Simulation summary

Formula & Space group & Case & Method & MLIP-BTE fraction of phonon thermal conductivity arising from intermode tunneling at 300 K [%] & 4ph share of the total scattering rate of heat-carrying phonons at 300 K (phonon BTE with an ML potential) [%] & MLIP-BTE mean free path Λ_50 at 50% thermal conductivity accumulation at 300 K [nm] & κ_ph(300 K) along a from Boltzmann transport with a machine-learned force field [W m-1 K-1] & κ_ph,b (300 K, MLIP + BTE) [W m-1 K-1] & c-axis κ_lat at 300 K from Boltzmann transport with a machine-learned force field [W m-1 K-1] \\
\hline
sodium barium bromide NaBaBr3 & Pnma & temperature: 300 & Boltzmann equation in PET-MAD, on a structure that the potential relaxed and DFT didn't & 37.00 & 16.0 & 4.4 & 0.48 & 0.42 & 0.39 \\
ScCrO3 & Ibca & temperature: 300 & Boltzmann equation in PET-OMat, on a structure that the potential relaxed and DFT didn't & 5.20 & 2.3 & 84.3 & 14.64 & 17.24 & 15.64 \\
HfSi2O6 & C2/c & temperature: 300, grain: 20 & Boltzmann equation in PET-MAD, on a structure that the potential relaxed and DFT didn't & 3.54 & 13.2 & 34.8 & 6.69 & 7.31 & 12.00 \\
magnesium molybdenum nitride Mg3MoN4 & P-43m & temperature: 300 & Boltzmann equation in PET-MAD, on a structure that the potential relaxed and DFT didn't & 0.91 & 2.7 & 136.5 & 51.68 & 51.68 & 51.68 \\
CdIn2Se4 & I-42m & temperature: 300 & Boltzmann equation in PET-MAD, on a structure that the potential relaxed and DFT didn't & 1.79 & 12.9 & 54.7 & 4.50 & 4.50 & 3.59 \\
copper tungsten oxide CuWO4 & P-1 & temperature: 300 & Boltzmann equation in PET-OMat, on a structure that the potential relaxed and DFT didn't & 3.14 & 7.3 & 37.8 & 5.53 & 4.41 & 8.98 \\